[r2SCAN] monoclinic Ba₂ZnGe (space group P2₁/m, #11): bulk modulus = 23 GPa
[r2SCAN+U+rVV10] triclinic ZnCr₂F₁₂ (space group P1̄, #2): cell volume per atom = 12 A^3/atom
[mBEEF] SnSi5 (space group P3m1): effective mass of electrons = 0.30 m0
[r2SCAN+U] tetragonal Mg₁₄ZnMnO₁₆ (space group P4/mmm, #123): effective mass of holes in the c direction = 1.1 m0
[r2SCAN] cubic NiIn₂ (space group Fm3̄m, #225): magnetic moment = 0.0 μ_B/atom
[r2SCAN] cubic ordered Ba₀.₂₅Sr₀.₅Ca₀.₂₅ (111) surface (space group Fm3̄m, #225), terminated by half a plane of Ba, with Sr beneath: surface formation energy = 0.5 J m-2
[r2SCAN] monoclinic PrAl₃(BO₃)₄ (remark: without LO-TO splitting): top zone-centre optical mode = 1412 cm^-1
[r2SCAN] BePtS (space group Pca21), (010) surface: surface formation energy = 0.1 J m-2
[r2SCAN+U] tetragonal MgFeTiO₄ (space group P4₁, #76): effective mass of electrons = 1.70 m0
[DD-RSH-CAM] rhombohedral ordered PbZr₀.₅Ti₀.₅O₃ (space group R3m, #160), tantalum interstitial: E(4+/3+) - E_VBM = 3.93 eV, E_CBM - E(4+/3+) = 0.42 eV
[r2SCAN] B4C (space group Cm): bulk modulus = 246 GPa [measured: B4C (R-3m): bulk modulus 253.7 GPa (298 K)]
[GFN1-xTB (tight binding)] Ge3C (space group R-3m): lowest ω_opt(Γ) (< 0 if imaginary) = 41.68 cm^-1
[HISS] C14 MgIr₂ (101̄0) surface, 13.4 Å film: D(E) averaged from about 0.2 eV below to about 0.2 eV above E_F = 0.547 states/eV per atom
[AFQMC on cohesion (with the RPA's size correction)] tetragonal RbInTe₂ (space group I4/mcm, #140): cohesive energy from auxiliary-field quantum Monte Carlo = 2.90 eV/atom, ratio of the correlation contribution to the total cohesive energy = 43.5 %
[r2SCAN+rVV10] orthorhombic BaCuScTe₃ (space group Cmcm, #63): E_above_hull = 0.0 meV/atom, E_coh = 4.38 eV/atom, crystal density = 6.01 g/cm3, formation energy per atom including spin-orbit coupling = -1.360 eV/atom
[r2SCAN+rVV10 shifted to the HSE06 gap] monoclinic CsLaGeSe₄ (space group P2₁, #4): theoretical energy difference ΔE (absorption onset minus band gap) = 0.25 eV, direct absorption edge (α = 10 μm⁻¹) = 3.44 eV, direct absorption coefficient at 589 nm = 0.00 per μm, maximum theoretical PV efficiency for a 0.5-micrometer-thick absorber (direct absorption only) = 6.4 %